{"formula": "1T-ZrS2", "xc": "vdW-DF3-opt2", "unit-cell volume (3 atoms) [Å³]": 66.70}
{"formula": "AlB5N6", "sg": "Amm2", "xc": "PBE+D3(BJ)", "unit-cell volume [Å³]": 229.7, "number of formula units Z": 2}
{"formula": "Al8Ti8Ta5Nb3O48", "sg": "P1", "xc": "r2SCAN", "unit-cell volume (72 atoms) [Å³]": 744.5}
{"formula": "NaCuBr2", "sg": "R-3m", "xc": "PET-OMat-S (machine-learned potential)", "unit-cell volume (hexagonal axes, Z = 3) [Å³]": 276.1, "volume per atom [Å³]": 23.01}